{"compound": "tetragonal ordered Mg0.5Hg0.5SiP2", "space_group": "I-4", "method": "PBEsol", "lowest optical phonon frequency at Γ (imaginary shown as negative) [cm-1]": 63.82, "average linear CTE at 300 K [ppm/°C]": 3.869, "average Grüneisen parameter at 300 K": 0.556, "constant-pressure heat capacity (Cp) at 300 K [J/(mol K)]": 84.64, "third-law entropy at 298.15 K [J/(mol K)]": 103.56}
{"compound": "Sc2Se3", "space_group": "C2/c", "method": "r2SCAN", "lowest optical phonon frequency at Γ (imaginary shown as negative) [cm-1]": 66.38, "average linear CTE at 300 K [ppm/°C]": 12.02, "average Grüneisen parameter at 300 K": 1.207, "constant-pressure heat capacity (Cp) at 300 K [J/(mol K)]": 119.35, "third-law entropy at 298.15 K [J/(mol K)]": 170.05}
{"compound": "TaRh", "space_group": "P4/nmm", "method": "PET-OMAD-S (machine-learned potential)", "lowest optical phonon frequency at Γ (imaginary shown as negative) [cm-1]": 114.7, "average linear CTE at 300 K [ppm/°C]": 6.276, "average Grüneisen parameter at 300 K": 1.616, "constant-pressure heat capacity (Cp) at 300 K [J/(mol K)]": 48.36, "third-law entropy at 298.15 K [J/(mol K)]": 74.34}
{"compound": "orthorhombic Cu2GeTe3", "space_group": "Imm2", "method": "PBEsol", "lowest optical phonon frequency at Γ (imaginary shown as negative) [cm-1]": 48.52, "average linear CTE at 300 K [ppm/°C]": 8.613, "average Grüneisen parameter at 300 K": 0.981, "constant-pressure heat capacity (Cp) at 300 K [J/(mol K)]": 145.92, "third-law entropy at 298.15 K [J/(mol K)]": 247.86, "experiment": "Cu2GeTe3 (phase not stated): standard entropy = 236 J/(mol K) (298 K, EMF)"}
{"compound": "orthorhombic SrPt3O6", "space_group": "Cmmm", "method": "r2SCAN", "lowest optical phonon frequency at Γ (imaginary shown as negative) [cm-1]": 104.6, "average linear CTE at 300 K [ppm/°C]": 4.832, "average Grüneisen parameter at 300 K": 1.141, "constant-pressure heat capacity (Cp) at 300 K [J/(mol K)]": 189.1, "third-law entropy at 298.15 K [J/(mol K)]": 194.9}
{"compound": "rhombohedral GaAlTe3", "space_group": "R3c", "method": "r2SCAN", "lowest optical phonon frequency at Γ (imaginary shown as negative) [cm-1]": 52.42, "average linear CTE at 300 K [ppm/°C]": 14.23, "average Grüneisen parameter at 300 K": 1.640, "constant-pressure heat capacity (Cp) at 300 K [J/(mol K)]": 122.65, "third-law entropy at 298.15 K [J/(mol K)]": 203.70}
{"compound": "WMoRuPt", "space_group": "Pmmm", "method": "PBEsol", "lowest optical phonon frequency at Γ (imaginary shown as negative) [cm-1]": 116.5, "average linear CTE at 300 K [ppm/°C]": 6.574, "average Grüneisen parameter at 300 K": 2.339, "constant-pressure heat capacity (Cp) at 300 K [J/(mol K)]": 97.68, "third-law entropy at 298.15 K [J/(mol K)]": 134.32}
{"compound": "ScInN2", "space_group": "P4/nmm", "method": "PBEsol", "lowest optical phonon frequency at Γ (imaginary shown as negative) [cm-1]": 114.0, "average linear CTE at 300 K [ppm/°C]": 9.196, "linear thermal expansion coefficient perpendicular to the c axis at 300 K [ppm/°C]": 9.487, "αc at 300 K [ppm/°C]": 8.614, "average Grüneisen parameter at 300 K": 1.912, "constant-pressure heat capacity (Cp) at 300 K [J/(mol K)]": 81.72}
{"compound": "rhombohedral AlB5N6", "space_group": "R3", "method": "PET-OMAD-S (machine-learned potential)", "lowest optical phonon frequency at Γ (imaginary shown as negative) [cm-1]": 344.7, "average linear CTE at 300 K [ppm/°C]": 2.119, "average Grüneisen parameter at 300 K": 0.792, "constant-pressure heat capacity (Cp) at 300 K [J/(mol K)]": 122.8, "third-law entropy at 298.15 K [J/(mol K)]": 59.63}
{"compound": "orthorhombic ordered Al0.75Ga0.25P0.5As0.5", "space_group": "Pmm2", "method": "PBEsol", "lowest optical phonon frequency at Γ (imaginary shown as negative) [cm-1]": 75.71, "average linear CTE at 300 K [ppm/°C]": 3.748, "average Grüneisen parameter at 300 K": 0.530, "constant-pressure heat capacity (Cp) at 300 K [J/(mol K)]": 43.42, "third-law entropy at 298.15 K [J/(mol K)]": 51.72}
{"compound": "Ga2PAs", "space_group": "P21/m", "method": "r2SCAN", "lowest optical phonon frequency at Γ (imaginary shown as negative) [cm-1]": 62.09, "average linear CTE at 300 K [ppm/°C]": 6.616, "average Grüneisen parameter at 300 K": 0.847, "constant-pressure heat capacity (Cp) at 300 K [J/(mol K)]": 90.56, "third-law entropy at 298.15 K [J/(mol K)]": 115.64, "experiment": "GaP0.5As0.5 (alloy, F-43m): linear thermal expansion coefficient = 5.91 10⁻⁶/K (lattice constant measurements)"}
{"compound": "orthorhombic TiSi3O8", "space_group": "Cmmm", "method": "PBEsol", "lowest optical phonon frequency at Γ (imaginary shown as negative) [cm-1]": 141.8, "average linear CTE at 300 K [ppm/°C]": 4.504, "average Grüneisen parameter at 300 K": 1.190, "constant-pressure heat capacity (Cp) at 300 K [J/(mol K)]": 187.2, "third-law entropy at 298.15 K [J/(mol K)]": 125.2}
{"compound": "monoclinic ordered MgSiP1.5As0.5", "space_group": "C2", "method": "PET-OMAD-S (machine-learned potential)", "lowest optical phonon frequency at Γ (imaginary shown as negative) [cm-1]": 95.20, "average linear CTE at 300 K [ppm/°C]": 4.671, "average Grüneisen parameter at 300 K": 0.573, "constant-pressure heat capacity (Cp) at 300 K [J/(mol K)]": 85.28, "third-law entropy at 298.15 K [J/(mol K)]": 99.20}
{"compound": "trigonal ScYN2", "space_group": "P-3m1", "method": "r2SCAN", "lowest optical phonon frequency at Γ (imaginary shown as negative) [cm-1]": 90.81, "average linear CTE at 300 K [ppm/°C]": 8.593, "average Grüneisen parameter at 300 K": 1.891, "constant-pressure heat capacity (Cp) at 300 K [J/(mol K)]": 81.20, "third-law entropy at 298.15 K [J/(mol K)]": 77.64}
{"compound": "cubic ZrAuGa", "space_group": "F-43m", "method": "r2SCAN", "lowest optical phonon frequency at Γ (imaginary shown as negative) [cm-1]": 165.4, "average linear CTE at 300 K [ppm/°C]": 8.001, "average Grüneisen parameter at 300 K": 1.614, "constant-pressure heat capacity (Cp) at 300 K [J/(mol K)]": 72.15, "third-law entropy at 298.15 K [J/(mol K)]": 106.41}
{"compound": "orthorhombic GaAl2N3", "space_group": "C222", "method": "PBEsol", "lowest optical phonon frequency at Γ (imaginary shown as negative) [cm-1]": 192.3, "average linear CTE at 300 K [ppm/°C]": 3.307, "average Grüneisen parameter at 300 K": 0.791, "constant-pressure heat capacity (Cp) at 300 K [J/(mol K)]": 96.78, "third-law entropy at 298.15 K [J/(mol K)]": 73.56}
{"compound": "La4As3Sb", "space_group": "Cmmm", "method": "PBEsol", "lowest optical phonon frequency at Γ (imaginary shown as negative) [cm-1]": 71.40, "average linear CTE at 300 K [ppm/°C]": 10.36, "average Grüneisen parameter at 300 K": 1.537, "constant-pressure heat capacity (Cp) at 300 K [J/(mol K)]": 197.52, "third-law entropy at 298.15 K [J/(mol K)]": 321.52}
{"compound": "rhombohedral LaYO3", "space_group": "R-3", "method": "PBEsol", "lowest optical phonon frequency at Γ (imaginary shown as negative) [cm-1]": 123.8, "average linear CTE at 300 K [ppm/°C]": 6.472, "average Grüneisen parameter at 300 K": 1.018, "constant-pressure heat capacity (Cp) at 300 K [J/(mol K)]": 106.30, "third-law entropy at 298.15 K [J/(mol K)]": 119.20, "experiment": "LaYO3 (Pnma): linear thermal expansion coefficient = 11.1 10⁻⁶/K (doped with 10 mol% Sr, dry air, dilatometry)"}
{"compound": "Ag3Ge", "space_group": "Pm-3m", "method": "r2SCAN", "lowest optical phonon frequency at Γ (imaginary shown as negative) [cm-1]": 80.63, "average linear CTE at 300 K [ppm/°C]": 23.92, "average Grüneisen parameter at 300 K": 2.960, "constant-pressure heat capacity (Cp) at 300 K [J/(mol K)]": 105.00, "third-law entropy at 298.15 K [J/(mol K)]": 186.36}
{"compound": "cubic Na2AgSn", "space_group": "F-43m", "method": "PET-OMAD-S (machine-learned potential)", "lowest optical phonon frequency at Γ (imaginary shown as negative) [cm-1]": 82.42, "average linear CTE at 300 K [ppm/°C]": 35.83, "average Grüneisen parameter at 300 K": 2.097, "constant-pressure heat capacity (Cp) at 300 K [J/(mol K)]": 103.04, "third-law entropy at 298.15 K [J/(mol K)]": 171.12}
{"compound": "TaW", "space_group": "Fd-3m", "method": "PET-OMAD-S (machine-learned potential)", "lowest optical phonon frequency at Γ (imaginary shown as negative) [cm-1]": 149.8, "average linear CTE at 300 K [ppm/°C]": 5.951, "average Grüneisen parameter at 300 K": 1.737, "constant-pressure heat capacity (Cp) at 300 K [J/(mol K)]": 48.36, "third-law entropy at 298.15 K [J/(mol K)]": 72.26}
{"compound": "trigonal Cu2HfP2", "space_group": "P-3m1", "method": "r2SCAN", "lowest optical phonon frequency at Γ (imaginary shown as negative) [cm-1]": 109.8, "average linear CTE at 300 K [ppm/°C]": 11.96, "average Grüneisen parameter at 300 K": 2.042, "constant-pressure heat capacity (Cp) at 300 K [J/(mol K)]": 116.15, "third-law entropy at 298.15 K [J/(mol K)]": 156.25}
{"compound": "Ba2OTe", "space_group": "P4/nmm", "method": "PBEsol", "lowest optical phonon frequency at Γ (imaginary shown as negative) [cm-1]": 33.55, "average linear CTE at 300 K [ppm/°C]": 15.02, "linear thermal expansion coefficient perpendicular to the c axis at 300 K [ppm/°C]": 16.71, "αc at 300 K [ppm/°C]": 11.64, "average Grüneisen parameter at 300 K": 1.375, "constant-pressure heat capacity (Cp) at 300 K [J/(mol K)]": 96.84}
{"compound": "rhombohedral ordered CaS0.5Te0.5", "space_group": "R-3m", "method": "PBEsol", "lowest optical phonon frequency at Γ (imaginary shown as negative) [cm-1]": 127.0, "average linear CTE at 300 K [ppm/°C]": 15.07, "linear thermal expansion coefficient perpendicular to the c axis at 300 K [ppm/°C]": 16.08, "αc at 300 K [ppm/°C]": 13.05, "average Grüneisen parameter at 300 K": 1.504, "constant-pressure heat capacity (Cp) at 300 K [J/(mol K)]": 48.30}
{"compound": "tetragonal CaScSb", "space_group": "I4/mmm", "method": "r2SCAN", "lowest optical phonon frequency at Γ (imaginary shown as negative) [cm-1]": 83.57, "average linear CTE at 300 K [ppm/°C]": 11.99, "average Grüneisen parameter at 300 K": 1.276, "constant-pressure heat capacity (Cp) at 300 K [J/(mol K)]": 74.67, "third-law entropy at 298.15 K [J/(mol K)]": 110.64}
{"compound": "hexagonal ScS", "space_group": "P-6m2", "method": "PBEsol", "lowest optical phonon frequency at Γ (imaginary shown as negative) [cm-1]": 296.9, "average linear CTE at 300 K [ppm/°C]": 10.45, "linear thermal expansion coefficient perpendicular to the c axis at 300 K [ppm/°C]": 10.96, "αc at 300 K [ppm/°C]": 9.441, "average Grüneisen parameter at 300 K": 1.491, "constant-pressure heat capacity (Cp) at 300 K [J/(mol K)]": 47.06}
{"compound": "EuGe2-type BaSi2", "system": "pressure: 2 GPa", "method": "PBEsol", "lowest optical phonon frequency at Γ (imaginary shown as negative) [cm-1]": 153.0, "average linear CTE at 300 K [ppm/°C]": 8.871, "average Grüneisen parameter at 300 K": 1.088, "constant-pressure heat capacity (Cp) at 300 K [J/(mol K)]": 69.06, "third-law entropy at 298.15 K [J/(mol K)]": 93.45, "experiment": "BaSi2 (Pnma) at ambient pressure: linear thermal expansion coefficient = 8.2 10⁻⁶/K (293 to 923 K)"}
{"compound": "alpha-B", "space_group": "R-3m", "method": "PET-OMAD-S (machine-learned potential)", "lowest optical phonon frequency at Γ (imaginary shown as negative) [cm-1]": 511.1, "average linear CTE at 300 K [ppm/°C]": 2.912, "linear thermal expansion coefficient perpendicular to the c axis at 300 K [ppm/°C]": 1.433, "αc at 300 K [ppm/°C]": 5.871, "average Grüneisen parameter at 300 K": 0.666, "constant-pressure heat capacity (Cp) at 300 K [J/(mol K)]": 11.02, "experiment": "B (phase not stated): linear thermal expansion coefficient = 4.8 10⁻⁶/K (polycrystal, 298 to 573 K), heat capacity = 11.1 J/(mol K) (298 K); B (β, R-3m): linear thermal expansion coefficient = 5 10⁻⁶/K (273 to 373 K); B (β, rhombohedral, R-3m): Grüneisen parameter = 1 (high-temperature value, thermal expansion)"}
{"compound": "sodalite-type MgO", "method": "r2SCAN", "lowest optical phonon frequency at Γ (imaginary shown as negative) [cm-1]": 202.3, "average linear CTE at 300 K [ppm/°C]": 4.320, "average Grüneisen parameter at 300 K": 0.660, "constant-pressure heat capacity (Cp) at 300 K [J/(mol K)]": 35.86, "third-law entropy at 298.15 K [J/(mol K)]": 29.38, "experiment": "MgO (Fm-3m): linear thermal expansion coefficient = 13.5 10⁻⁶/K (mean value), Grüneisen parameter = 1.55; MgO (periclase): standard entropy = 6.44 cal/(mol K) (298 K, macrocrystalline); MgO (phase not stated): heat capacity = 37.2 J/(mol K) (298 K, fused, 99.9% pure)"}
{"compound": "Sr2SSe", "space_group": "R-3m", "method": "PET-OMAD-S (machine-learned potential)", "lowest optical phonon frequency at Γ (imaginary shown as negative) [cm-1]": 101.1, "average linear CTE at 300 K [ppm/°C]": 12.03, "linear thermal expansion coefficient perpendicular to the c axis at 300 K [ppm/°C]": 10.61, "αc at 300 K [ppm/°C]": 14.88, "average Grüneisen parameter at 300 K": 1.243, "constant-pressure heat capacity (Cp) at 300 K [J/(mol K)]": 97.28}
{"compound": "Ba2MgH6", "space_group": "P-3m1", "method": "PBEsol", "lowest optical phonon frequency at Γ (imaginary shown as negative) [cm-1]": 102.4, "average linear CTE at 300 K [ppm/°C]": 16.23, "linear thermal expansion coefficient perpendicular to the c axis at 300 K [ppm/°C]": 19.17, "αc at 300 K [ppm/°C]": 10.34, "average Grüneisen parameter at 300 K": 1.235, "constant-pressure heat capacity (Cp) at 300 K [J/(mol K)]": 124.83}
{"compound": "AgBaAs", "space_group": "P-6m2", "method": "PET-OMAD-S (machine-learned potential)", "lowest optical phonon frequency at Γ (imaginary shown as negative) [cm-1]": 71.47, "average linear CTE at 300 K [ppm/°C]": 16.93, "linear thermal expansion coefficient perpendicular to the c axis at 300 K [ppm/°C]": 11.17, "αc at 300 K [ppm/°C]": 28.44, "average Grüneisen parameter at 300 K": 1.605, "constant-pressure heat capacity (Cp) at 300 K [J/(mol K)]": 74.91}